Y4Al2O9 [P21/c], interstitial H / r2SCAN with HSE06 band edges (remark: further charges may be stable) / transition level above valence band (+1/-1) 3.86 eV / transition level below conduction band (+1/-1) 2.18 eV
Mg2GaNbN4 [Pmn21] / r2SCAN / energy above hull 60 meV/atom / cohesive energy 5.02 eV/atom / density 4.39 g/cm³
Cs2S3 [Cmc21] / r2SCAN+SOC (remark: The undoped crystal's own electrons and holes change the coefficient by 10 μV/K or more up to 10¹⁸ per cm³ at 900 K, and the second set's often at heavier doping and lower temperature too. Those values hang on the gap, and on giving electrons and holes the same relaxation time. r2SCAN usually makes a gap too narrow. HSE06 gives these bands a gap of 2.41 eV; The holes are so heavy that they may hop rather than move in bands, which the calculation assumes) / undoped Seebeck coefficient (900 K) -914 μV/K
Na2Mn3Cl8 [R-3m] / r2SCAN+U / formation energy -1.78 eV/atom
Cu2SeF [C2/m] / r2SCAN / mean Bader charge (Cu) 0.67 e / mean Bader charge (Se) -0.56 e / mean Bader charge (F) -0.78 e
HfZrO4 [Pc], nearest-neighbor Sc_Hf–Y_Hf pair, ordered alloy structure / PBE0 (remark: the host may rearrange around Sc_Hf–Y_Hf(+2); the host may rearrange around Sc_Hf–Y_Hf(+1)) / transition level above valence band (+2/+1) 0.81 eV
WOCl4 [I4], electrons / HSE06+SOC / highest power factor over relaxation time (300 K) 6.2 ×10¹⁰ W/(m K² s) / highest power factor over relaxation time (600 K) 11 ×10¹⁰ W/(m K² s) / highest power factor over relaxation time (900 K) 12 ×10¹⁰ W/(m K² s)
RhPt2Al4 [R-3m] / vdW-DF2 / density of states within about 0.2 eV of the Fermi level 0.217 states/eV per atom
CuRuO3 [Im-3] / r2SCAN+U / plasma frequency 2.68 eV / rms Fermi velocity 3.36 ×10⁵ m/s / resistivity times mean free path 24.0 ×10⁻¹⁶ Ω m² / spin polarisation of current -100 %
KPbSbBr6 [P-31c] / r2SCAN+rVV10 shifted to the HSE06 gap / refractive index at long wavelengths 2.09 / electronic permittivity 4.38 / refractive index at 589 nm 2.21 / birefringence at long wavelengths 0.028 / birefringence at 589 nm 0.036 / Abbe number 12
CuGeAsTe [R3m] / SevenNet-0 (machine-learned potential) / shear modulus (Hill average) 4.15 GPa / Young's modulus (Hill average) 12.15 GPa / elastic constant C11 62.07 GPa / elastic constant C12 56.30 GPa / elastic constant C13 47.51 GPa / elastic constant C33 55.37 GPa
CrCoAl5 [P4/mmm] / r2SCAN / magnetic moment 0.48 μB/atom